Calculated properties

## monoclinic Cd3Ni2Pt2Sn3 (Pm)
MACE-MPA-0 (machine-learned potential) results
volume of the unit cell: 195.5 Å³
number of formula units Z: 1

## tetragonal AlCr8 (I4/mmm)
PET-OMat-S (machine-learned potential) results
volume of the unit cell: 213.1 Å³
number of atoms in the cell: 18

## rhombohedral PbSnTe2 (R-3m)
DFT-PBEsol results
volume of the unit cell (hexagonal axes, 12 atoms): 387.5 Å³

## SrTi2H6 (Pnma)
DFT (r2SCAN) results
volume of the unit cell (Z = 4): 343.8 Å³

## trigonal Al3BGa2N6 (P3m1)
DFT-PBE results
volume of the unit cell (Z = 1): 123.1 Å³

## HfSi2N4 (R3m)
PET-MAD-S 1.6 (machine-learned potential) results
volume of the unit cell (hexagonal axes): 422.0 Å³
number of atoms in the cell: 42

## monoclinic Gd3O12Sc4Y (Pm)
DFT-PBEsol results
volume of the unit cell (20 atoms): 244.7 Å³

## GeSi9C2 (Pmm2)
GFN1-xTB (tight binding) results
volume of the unit cell: 215.2 Å³
number of formula units Z: 1

## hexagonal CLuMo2N2 (P6_3/mmc)
DFT (r2SCAN) results
volume of the unit cell: 131.0 Å³
number of formula units Z: 2

## delafossite CuInO2 (R-3m)
PET-OMAD-S (machine-learned potential) results
volume of the unit cell (hexagonal axes): 163.8 Å³
number of atoms in the cell: 12

## BaCaF2Cl2 (R-3m)
PET-OMAD-S (machine-learned potential) results
volume of the unit cell (hexagonal axes): 418.4 Å³
number of atoms in the cell: 18

## tetragonal AgHf2Mo (P4/mmm)
DFT (r2SCAN) results
volume of the unit cell (4 atoms): 75.83 Å³